Within r²SCAN+rVV10, K5FrCl6 (space group C2/m, monoclinic) is found to have a m*_DOS (electrons) of 0.43 m_0, an effective DOS N_c (T = 300 K) of 7.1e+18 cm⁻³, a CB1–CB2 separation of 1.71 eV, a hole effective mass m_p* of 8.5 m_0, a density of states effective mass of holes of 10 m_0 and a N_v at 300 K of 7.9e+20 cm⁻³.

Within r²SCAN, LaMgNO (space group Pca2_1, orthorhombic) is found to have a S-wave velocity of the polycrystalline material of 2.877 km s⁻¹ and a Debye temperature from elastic wave velocities of 383.3 K.

Within r²SCAN, Ni9AlSi2 (space group P4/mmm) is found to have a L* value of 86, a CIE 1976 a* coordinate of -1, a b* coordinate in CIELAB colour space of 3 and a CIE 1976 a,b chroma of 3.

Within r²SCAN, PtIr2 (space group Immm, orthorhombic) is found to have an Ir 5d partial density of states at the Fermi level per eV per Ir atom of 1.30 and a Pt 5d partial density of states at the Fermi level per eV per Pt atom of 0.82.